Simulation summary

Sr2PtCoSi2 in P-4m2 was studied in r2SCAN meta-GGA, where its conventional cell volume (6 atoms) equals 143.5 Å³.

Within r²SCAN+rVV10, C18H16N2O2S2 in P-1 is found to have a conventional cell volume of 772.8 Å³ and a number of atoms in the cell of 80.

Nb6WPd in I4/mmm was studied in r2SCAN meta-GGA, where its conventional cell volume equals 277.5 Å³ and its number of formula units Z equals 2.

Within BEEF-vdW, Ti4MoAl3 in P4/mmm is found to have a conventional cell volume (8 atoms) of 129.2 Å³ and a volume per atom of 16.15 Å³.

russellite bismuth tungsten oxide was studied in r2SCAN meta-GGA, where its conventional cell volume equals 499.7 Å³ and its number of formula units Z equals 4.

Ca4Ni3F14 in P-62m was studied in PBE+U, where its conventional cell volume equals 260.8 Å³ and its number of formula units Z equals 1.

Within r²SCAN+rVV10, CuPdF4 in P21/c is found to have a conventional cell volume of 151.9 Å³ and a number of atoms in the cell of 12.

Within r²SCAN+D3(BJ), C12H16Cl2CuN4O8 in P-1 is found to have a conventional cell volume of 407.7 Å³, a number of atoms in the cell of 43 and a volume per atom of 9.481 Å³.

Within r²SCAN+D3(BJ), Sc4TiIr5 in P4/mmm is found to have a conventional cell volume of 160.2 Å³ and a number of formula units Z of 1.

C14H10N2NiO4S4 in P-1 was studied in r²SCAN+rVV10, where its conventional cell volume equals 382.9 Å³, its number of atoms in the cell equals 35 and its volume per atom equals 10.94 Å³.

Within N12, Sr2Ag2Se3 in C2/m is found to have a conventional cell volume (Z = 4) of 704.6 Å³.

Within PET-MAD-S 1.6+D3(BJ) (machine-learned potential), C13H10N4O5 in C2 is found to have a conventional cell volume of 616.6 Å³, a number of formula units Z of 2 and a volume per atom of 9.635 Å³.

Within r2SCAN meta-GGA, Mn5Ge2SiB in Cmcm is found to have a conventional cell volume (36 atoms) of 434.2 Å³ and a volume per atom of 12.06 Å³.

Co3Si2 in P-3m1 was studied in DFT (PBEsol), where its conventional cell volume (5 atoms) equals 56.12 Å³.

Within HISS, Sc2SeP in R-3m is found to have a conventional cell volume (hexagonal axes, 12 atoms) of 232.4 Å³.

Within r2SCAN meta-GGA, MgRuO4 in P21/c is found to have a conventional cell volume (Z = 2) of 128.3 Å³.